Computed values

Rh7V3 [C2/m, no. 12] by PBEsol -> volume of the conventional unit cell 265.5 Å³, number of atoms in the cell 20, volume per atom 13.27 Å³